magnesium hafnium platinum antimonide (MgHfPt2Sb2) (I-42d, No. 122) by HSE06+SOC => undoped a-axis Seebeck coefficient at room temperature -64 μV/K, undoped a-axis Seebeck coefficient at 600 K 2 μV/K, undoped a-axis Seebeck coefficient at 900 K 37 μV/K, undoped thermopower at room temperature with ∇T along c -31 μV/K, undoped thermopower at 600 K with ∇T along c -18 μV/K, undoped thermopower at 900 K with ∇T along c 9 μV/K
gold monosulfide (C2/m, No. 12) by r2SCAN+SOC (remark: The undoped crystal's own electrons and holes change the coefficient by 10 μV/K or more up to 10¹⁸ per cm³ at 600 K and up to 10¹⁹ at 900 K, and the second set's often at heavier doping and lower temperature too. Those values, of which some even have their sign reversed, hang on the gap, and on giving electrons and holes the same relaxation time. r2SCAN usually makes a gap too narrow. HSE06 gives these bands a gap of 1.00 eV) => intrinsic Seebeck coefficient at room temperature -411 μV/K, intrinsic Seebeck coefficient at 600 K -225 μV/K, intrinsic Seebeck coefficient at 900 K -158 μV/K
Ba2TeSe (Pmmn, No. 59) by r2SCAN+SOC => undoped a-axis Seebeck coefficient at 900 K -546 μV/K, intrinsic Seebeck coefficient along the b axis at 900 K -249 μV/K, undoped thermopower at 900 K with ∇T along c -695 μV/K
Ba5Sb2O2 (P4/mmm, No. 123) by r2SCAN+SOC (remark: The undoped crystal's own electrons and holes change the coefficient by 10 μV/K or more up to 10¹⁸ per cm³ at 600 K and up to 10¹⁹ at 900 K, and the second set's often at heavier doping and lower temperature too. Those values hang on the gap, and on giving electrons and holes the same relaxation time. r2SCAN usually makes a gap too narrow. HSE06 gives these bands a gap of 0.68 eV) => undoped a-axis Seebeck coefficient at room temperature 328 μV/K, undoped a-axis Seebeck coefficient at 600 K 179 μV/K, undoped a-axis Seebeck coefficient at 900 K 115 μV/K, undoped thermopower at room temperature with ∇T along c -537 μV/K, undoped thermopower at 600 K with ∇T along c -302 μV/K, undoped thermopower at 900 K with ∇T along c -226 μV/K
open-framework elemental silicon (Si24) (Cmcm, No. 63) by HSE06+SOC => intrinsic Seebeck coefficient at 600 K -38 μV/K, intrinsic Seebeck coefficient at 900 K -54 μV/K
silver zinc gallium telluride (AgZnGaTe3) (Cm, No. 8) by r2SCAN+SOC (remark: The undoped crystal's own electrons and holes change the coefficient by 10 μV/K or more up to 10¹⁸ per cm³ at 600 K and up to 10¹⁹ at 900 K, and the second set's often at heavier doping and lower temperature too. Those values, of which some even have their sign reversed, hang on the gap, and on giving electrons and holes the same relaxation time. r2SCAN usually makes a gap too narrow. HSE06 gives these bands a gap of 0.83 eV) => thermoelectric power of the undoped crystal along its lowest-resistivity direction at room temperature -131 μV/K, thermoelectric power of the undoped crystal along its lowest-resistivity direction at 600 K -74 μV/K, thermoelectric power of the undoped crystal along its lowest-resistivity direction at 900 K -72 μV/K, Seebeck coefficient α without doping (second most conductive axis, T = 300 K) -545 μV/K, Seebeck coefficient α without doping (second most conductive axis, T = 600 K) -296 μV/K, Seebeck coefficient α without doping (second most conductive axis, T = 900 K) -204 μV/K
Ca3N2 (R-3c) by r2SCAN+SOC (remark: The undoped crystal's own electrons and holes change the coefficient by 10 μV/K or more up to 10¹⁸ per cm³ at 900 K, and the second set's often at heavier doping and lower temperature too. Those values hang on the gap, and on giving electrons and holes the same relaxation time. r2SCAN usually makes a gap too narrow. HSE06 gives these bands a gap of 1.72 eV) => undoped a-axis Seebeck coefficient at 900 K -523 μV/K, undoped thermopower at 900 K with ∇T along c -564 μV/K
dysprosium cadmium germanide (Dy2CdGe2) (P4/mbm, No. 127) by r2SCAN+SOC (remark: The undoped crystal's own electrons and holes change the coefficient by 10 μV/K or more up to 10²¹ per cm³ at 300 K, up to 10²¹ at 600 K and up to 10²¹ at 900 K, and the second set's often at heavier doping and lower temperature too. Those values hang on the overlap, and on giving electrons and holes the same relaxation time. r2SCAN can close a real gap. In the DFT code and without spin-orbit coupling, HSE06 gives these bands no gap) => intrinsic Seebeck coefficient at room temperature 0 μV/K, intrinsic Seebeck coefficient at 600 K 2 μV/K, intrinsic Seebeck coefficient at 900 K 6 μV/K
HgCd2Se2S (Cmc21) by r2SCAN+SOC (remark: The undoped crystal's own electrons and holes change the coefficient by 10 μV/K or more up to 10¹⁸ per cm³ at 600 K and up to 10¹⁹ at 900 K, and the second set's often at heavier doping and lower temperature too. Those values, of which some even have their sign reversed, hang on the gap, and on giving electrons and holes the same relaxation time. r2SCAN usually makes a gap too narrow. HSE06 gives these bands a gap of 1.11 eV) => intrinsic Seebeck coefficient at 600 K -455 μV/K, intrinsic Seebeck coefficient at 900 K -298 μV/K
Zr6O11 (Pmm2) by r2SCAN+SOC (remark: The undoped crystal's own electrons and holes change the coefficient by 10 μV/K or more up to 10¹⁸ per cm³ at 600 K and up to 10¹⁹ at 900 K, and the second set's often at heavier doping and lower temperature too. Those values hang on the gap, and on giving electrons and holes the same relaxation time. r2SCAN usually makes a gap too narrow. HSE06 gives these bands a gap of 1.15 eV) => undoped a-axis Seebeck coefficient at 600 K 121 μV/K, undoped a-axis Seebeck coefficient at 900 K 35 μV/K, intrinsic Seebeck coefficient along the b axis at 600 K -194 μV/K, intrinsic Seebeck coefficient along the b axis at 900 K -75 μV/K, undoped thermopower at 600 K with ∇T along c 682 μV/K, undoped thermopower at 900 K with ∇T along c 369 μV/K
Ag2HgSnSe2S2 (C2, No. 5) by r2SCAN+SOC (remark: The undoped crystal's own electrons and holes change the coefficient by 10 μV/K or more up to 10¹⁸ per cm³ at 300 K, up to 10¹⁹ at 600 K and up to 10²⁰ at 900 K, and the second set's often at heavier doping and lower temperature too. Those values, of which some even have their sign reversed, hang on the gap, and on giving electrons and holes the same relaxation time. r2SCAN usually makes a gap too narrow. HSE06 gives these bands a gap of 0.74 eV) => intrinsic Seebeck coefficient at room temperature -276 μV/K, intrinsic Seebeck coefficient at 600 K -134 μV/K, intrinsic Seebeck coefficient at 900 K -94 μV/K
Zn2SnGeN4 (Pmn21, No. 31) by r2SCAN+SOC (remark: The undoped crystal's own electrons and holes change the coefficient by 10 μV/K or more up to 10¹⁸ per cm³ at 900 K, and the second set's often at heavier doping and lower temperature too. Those values hang on the gap, and on giving electrons and holes the same relaxation time. r2SCAN usually makes a gap too narrow. HSE06 gives these bands a gap of 1.94 eV) => undoped a-axis Seebeck coefficient at 600 K -475 μV/K, undoped a-axis Seebeck coefficient at 900 K -337 μV/K, intrinsic Seebeck coefficient along the b axis at 600 K -794 μV/K, intrinsic Seebeck coefficient along the b axis at 900 K -525 μV/K, undoped thermopower at 600 K with ∇T along c -799 μV/K, undoped thermopower at 900 K with ∇T along c -529 μV/K
h-tungstia (P63/mcm, No. 193) by r2SCAN+SOC => undoped a-axis Seebeck coefficient at 900 K -319 μV/K, undoped thermopower at 900 K with ∇T along c -647 μV/K
cesium sulfide (CsS3) (P-1, No. 2) by r2SCAN+SOC => thermoelectric power of the undoped crystal along its lowest-resistivity direction at 900 K -599 μV/K, Seebeck coefficient α without doping (second most conductive axis, T = 900 K) 371 μV/K
calcium indium arsenide (Ca3In2As4) (Pnnm, No. 58) by r2SCAN+SOC (remark: The undoped crystal's own electrons and holes change the coefficient by 10 μV/K or more up to 10¹⁸ per cm³ at 900 K, and the second set's often at heavier doping and lower temperature too. Those values hang on the gap, and on giving electrons and holes the same relaxation time. r2SCAN usually makes a gap too narrow. HSE06 gives these bands a gap of 0.82 eV) => intrinsic Seebeck coefficient at room temperature -416 μV/K, intrinsic Seebeck coefficient at 600 K -228 μV/K, intrinsic Seebeck coefficient at 900 K -155 μV/K
YIn3S6 (P21/m) by r2SCAN+SOC => thermoelectric power of the undoped crystal along its lowest-resistivity direction at 900 K -504 μV/K, Seebeck coefficient α without doping (second most conductive axis, T = 900 K) -630 μV/K, Seebeck coeff. (intrinsic, 3rd most conductive direction, 900 K) -524 μV/K